First-principles data

DFT (PBEsol) run on CuAuGa2Se4 [I-4, tetragonal] finished: volume of the unit cell = 368.6 Å³, number of formula units Z = 2
DFT (PBEsol) run on silica [C222_1, orthorhombic] finished: cell volume V (Z = 8) = 367.2 Å³, volume per atom = 15.30 Å³
r2SCAN meta-GGA run on SrB2C2 [I4/mcm, tetragonal] finished: unit-cell volume = 237.0 Å³, number of atoms in the cell = 20
PET-OMat-S (machine-learned potential) run on PdAg3 [Pm-3m, cubic] finished: conventional cell volume (Z = 1) = 68.40 Å³
r2SCAN meta-GGA run on NaLaO(SO4) [P21/c] finished: unit cell volume (Z = 4) = 423.4 Å³
r2SCAN+U run on Li7Ti4O12 [P2/m, monoclinic] finished: unit cell volume (Z = 1) = 213.4 Å³
DFT (PBEsol) run on tantalum diphosphide [C2/m, monoclinic] finished: volume of the conventional unit cell (12 atoms) = 186.7 Å³
DFT (PBEsol) run on rock-salt indium phosphide [Fm-3m, cubic] finished: volume of the unit cell = 162.9 Å³, number of formula units Z = 4
DFT (PBE) run on γ-titanium aluminide [P4/mmm, tetragonal] finished: unit-cell volume (Z = 1) = 32.48 Å³
DFT (PBEsol) run on Sc3RhNi2Si2Ge [Pm, monoclinic] finished: cell volume = 134.4 Å³, number of formula units Z = 1
r2SCAN meta-GGA run on CaLuCuS3 [Pnma, orthorhombic] finished: unit cell volume (24 atoms) = 478.8 Å³
r2SCAN meta-GGA run on SrO2 [Immm] finished: conventional cell volume = 364.6 Å³, number of atoms in the cell = 24
r2SCAN meta-GGA run on Hf6CN5 [C2/m, monoclinic] finished: unit cell volume (Z = 2) = 279.5 Å³
MACE-MPA-0 (machine-learned potential) run on KHfCl3 [P6_3/mmc, hexagonal] finished: volume of the conventional unit cell (Z = 2) = 265.0 Å³
optPBE-vdW run on Hg4SeSTe2 [C2] finished: conventional cell volume = 530.8 Å³, number of atoms in the cell = 16
DFT-LDA run on ZnTiAg2 [Fm-3m, cubic] finished: unit cell volume (Z = 4) = 242.5 Å³